We ran r2SCAN on BaPdAl₄ (space group #51) and found that its conventional cell volume is 263.8 Å³ and its number of formula units Z is 2.
We ran PBEsol on CdZn₂HgSeTe₃ (space group #8) and found that its volume of the unit cell is 471.6 Å³ and its number of formula units Z is 2.